We ran PW91 on cubic IrSn2 (No. 225) and found that its unit-cell volume is 267.7 Å³ and its number of atoms in the cell is 12.
We ran HSE06 on Be4Zn3CdS2Te6 (Fmm2) and found that its unit-cell volume is 1528 Å³, its number of formula units Z is 4 and its volume per atom is 23.87 Å³.
We ran r2SCAN on ZrIrIn5 (P4/mmm) and found that its cell volume V is 152.8 Å³, its number of formula units Z is 1 and its volume per atom is 21.83 Å³.
When trigonal AgSbTeO6 (No. 149) is calculated with r2SCAN, the volume of the unit cell (Z = 1) is 124.1 Å³ and the volume per atom is 13.79 Å³.
We ran r2SCAN on orthorhombic Mo5WGe6Si6 (No. 38) and found that its volume of the unit cell (36 atoms) is 511.1 Å³.
We ran vdW-DF3-opt2 on ZrNF (R-3m) and found that its unit cell volume (hexagonal axes, 18 atoms) is 211.9 Å³.
When stannite Cu2MnSnS4 (I-42m) is calculated with MACE-MPA-0 (machine-learned potential), the conventional cell volume (Z = 2) is 329.5 Å³ and the volume per atom is 20.60 Å³.
When trigonal PtRhNi (No. 156) is calculated with PBEsol, the cell volume is 79.79 Å³ and the number of atoms in the cell is 6.
We ran MACE-MPA-0 (machine-learned potential) on orthorhombic CuAlSiO4 (No. 74) and found that its unit-cell volume is 272.0 Å³, its number of atoms in the cell is 28 and its volume per atom is 9.713 Å³.
We ran LDA on hexagonal BaSi2 (No. 191) and found that its volume of the conventional unit cell (3 atoms) is 70.98 Å³.
When tetragonal YNb2Ru3 (No. 123) is calculated with r2SCAN, the volume of the conventional unit cell (6 atoms) is 103.7 Å³.
We ran PBE on rock salt GeTe and found that its conventional cell volume is 217.5 Å³, its number of atoms in the cell is 8 and its volume per atom is 27.18 Å³.
When rhombohedral Ti2GaC (No. 160) is calculated with BLYP, the cell volume V (hexagonal axes, Z = 3) is 172.6 Å³.
When Fe6GaGe (P-6m2) is calculated with WC, the conventional cell volume (8 atoms) is 93.03 Å³.
When trigonal V2NbN3 (No. 164) is calculated with PBEsol, the conventional cell volume (6 atoms) is 54.94 Å³.
When Ba4MgAl (P4/mmm) is calculated with SevenNet-0 (machine-learned potential), the unit-cell volume (Z = 1) is 288.3 Å³.